* CuZr₃Te₆ [P2₁/m]: PBEsol minimum directional plasma frequency 0.71 eV, largest plasma energy ħω_p along any direction 2.70 eV, root-mean-square band velocity at E_F 3.36 10⁵ m/s, resistivity × mean free path (ρλ) 61.9 10⁻¹⁶ Ω m², ρ_0λ along the optimal transport axis 25.5 10⁻¹⁶ Ω m², ρλ along the worst axis 242.4 10⁻¹⁶ Ω m²
* cubic Laves phase LaRh₂: r²SCAN minimum directional plasma frequency 3.69 eV, largest plasma energy ħω_p along any direction 3.69 eV, root-mean-square band velocity at E_F 4.83 10⁵ m/s, resistivity × mean free path (ρλ) 17.9 10⁻¹⁶ Ω m², ρ_0λ along the optimal transport axis 17.9 10⁻¹⁶ Ω m², ρλ along the worst axis 17.9 10⁻¹⁶ Ω m²
* NbNi₂Ir [Pmmn]: PBEsol minimum directional plasma frequency 2.22 eV, largest plasma energy ħω_p along any direction 2.27 eV, root-mean-square band velocity at E_F 2.58 10⁵ m/s, resistivity × mean free path (ρλ) 28.1 10⁻¹⁶ Ω m², ρ_0λ along the optimal transport axis 27.6 10⁻¹⁶ Ω m², ρλ along the worst axis 28.6 10⁻¹⁶ Ω m²
* Na₂CaHg [P4mm]: r2SCAN+rVV10 minimum directional plasma frequency 4.22 eV, largest plasma energy ħω_p along any direction 4.54 eV, root-mean-square band velocity at E_F 6.63 10⁵ m/s, resistivity × mean free path (ρλ) 19.0 10⁻¹⁶ Ω m², ρ_0λ along the optimal transport axis 19.0 10⁻¹⁶ Ω m², ρλ along the worst axis 19.0 10⁻¹⁶ Ω m²
* In₄NbMoS₄ [P6̄m2]: r²SCAN minimum directional plasma frequency 1.31 eV, largest plasma energy ħω_p along any direction 6.73 eV, root-mean-square band velocity at E_F 7.37 10⁵ m/s, resistivity × mean free path (ρλ) 15.7 10⁻¹⁶ Ω m², ρ_0λ along the optimal transport axis 11.2 10⁻¹⁶ Ω m², ρλ along the worst axis 80.0 10⁻¹⁶ Ω m²
* LaIr₂Ge₂ [I4/mmm]: r²SCAN minimum directional plasma frequency 3.12 eV, largest plasma energy ħω_p along any direction 5.59 eV, root-mean-square band velocity at E_F 6.39 10⁵ m/s, resistivity × mean free path (ρλ) 19.1 10⁻¹⁶ Ω m², ρ_0λ along the optimal transport axis 10.8 10⁻¹⁶ Ω m², ρλ along the worst axis 30.7 10⁻¹⁶ Ω m²
* NaOs3O9 [P-3m1]: PBEsol minimum directional plasma frequency 5.58 eV, largest plasma energy ħω_p along any direction 5.62 eV, root-mean-square band velocity at E_F 6.11 10⁵ m/s, resistivity × mean free path (ρλ) 9.9 10⁻¹⁶ Ω m², ρ_0λ along the optimal transport axis 9.9 10⁻¹⁶ Ω m², ρλ along the worst axis 10.0 10⁻¹⁶ Ω m²
* Sr₂GeTe [Cmcm]: r²SCAN minimum directional plasma frequency 0.22 eV, largest plasma energy ħω_p along any direction 2.69 eV, root-mean-square band velocity at E_F 6.66 10⁵ m/s, resistivity × mean free path (ρλ) 98.2 10⁻¹⁶ Ω m², ρ_0λ along the optimal transport axis 50.7 10⁻¹⁶ Ω m², transport spin polarization (negative if minority spins dominate) 0.0 %
* NbCrSi [P6̄2m]: PBE minimum directional plasma frequency 1.59 eV, largest plasma energy ħω_p along any direction 2.40 eV, root-mean-square band velocity at E_F 1.85 10⁵ m/s, resistivity × mean free path (ρλ) 27.3 10⁻¹⁶ Ω m², ρ_0λ along the optimal transport axis 16.9 10⁻¹⁶ Ω m², ρλ along the worst axis 39.5 10⁻¹⁶ Ω m²
* CaRe₂Si₂ [I4/mmm]: PBEsol minimum directional plasma frequency 1.78 eV, largest plasma energy ħω_p along any direction 5.04 eV, root-mean-square band velocity at E_F 4.42 10⁵ m/s, resistivity × mean free path (ρλ) 12.7 10⁻¹⁶ Ω m², ρ_0λ along the optimal transport axis 9.2 10⁻¹⁶ Ω m², ρλ along the worst axis 53.7 10⁻¹⁶ Ω m²
* YAg₄ [I4/m]: r²SCAN minimum directional plasma frequency 4.38 eV, largest plasma energy ħω_p along any direction 4.76 eV, root-mean-square band velocity at E_F 6.50 10⁵ m/s, resistivity × mean free path (ρλ) 17.2 10⁻¹⁶ Ω m², ρ_0λ along the optimal transport axis 15.1 10⁻¹⁶ Ω m², ρλ along the worst axis 18.6 10⁻¹⁶ Ω m²
* WFeP [Pnma]: PBE minimum directional plasma frequency 1.82 eV, largest plasma energy ħω_p along any direction 2.43 eV, root-mean-square band velocity at E_F 1.69 10⁵ m/s, resistivity × mean free path (ρλ) 20.5 10⁻¹⁶ Ω m², ρ_0λ along the optimal transport axis 15.0 10⁻¹⁶ Ω m², ρλ along the worst axis 26.0 10⁻¹⁶ Ω m²
* Zr₂AsTe [P6₃/mmc]: r²SCAN minimum directional plasma frequency 2.61 eV, largest plasma energy ħω_p along any direction 4.29 eV, root-mean-square band velocity at E_F 5.51 10⁵ m/s, resistivity × mean free path (ρλ) 19.0 10⁻¹⁶ Ω m², ρ_0λ along the optimal transport axis 15.2 10⁻¹⁶ Ω m², ρλ along the worst axis 37.5 10⁻¹⁶ Ω m²
* Ni₃InSnS₂ [R3̄m]: r²SCAN minimum directional plasma frequency 2.48 eV, largest plasma energy ħω_p along any direction 4.36 eV, root-mean-square band velocity at E_F 4.64 10⁵ m/s, resistivity × mean free path (ρλ) 16.0 10⁻¹⁶ Ω m², ρ_0λ along the optimal transport axis 12.6 10⁻¹⁶ Ω m², ρλ along the worst axis 35.7 10⁻¹⁶ Ω m²
* ZrOsP [Pnma]: r²SCAN minimum directional plasma frequency 2.61 eV, largest plasma energy ħω_p along any direction 3.52 eV, root-mean-square band velocity at E_F 3.06 10⁵ m/s, resistivity × mean free path (ρλ) 18.7 10⁻¹⁶ Ω m², ρ_0λ along the optimal transport axis 14.8 10⁻¹⁶ Ω m², ρλ along the worst axis 23.4 10⁻¹⁶ Ω m²